Simulation summary

Ca₆CBi₂ (Fm3̄m), temperature: 300 / DFT-PBEsol / four-phonon scattering fraction for heat-carrying phonons at 300 K (BTE, PBEsol): 12.2 % / MFP above which phonons contribute half of κ_L at 300 K from the Boltzmann transport equation with PBEsol: 21.5 nm
yttrium molybdate (C2/c), temperature: 300 / DFT-PBEsol / four-phonon scattering fraction for heat-carrying phonons at 300 K (BTE, PBEsol): 8.9 % / MFP above which phonons contribute half of κ_L at 300 K from the Boltzmann transport equation with PBEsol: 9.2 nm